[HSE06] CsIn3Te4 in C2/c: theoretical electronic band gap = 1.63 eV